{"compound": "Ag3ZnCu2Sc6", "space_group": "I4mm", "method": "SevenNet-l3i5 (machine-learned potential)", "unit cell volume (Z = 2) [Å³]": 459.2, "volume per atom [Å³]": 19.13}